Crystal, Symmetry, Method, Coefficient of thermal expansion (CTE) in the a direction at 300 K [ppm/K], Thermal expansion coefficient along the b axis at 300 K [ppm/K], αc(300 K) [ppm/K]
CaFeO2, P-421m, r2SCAN+U, 8.9, 8.9, 7.5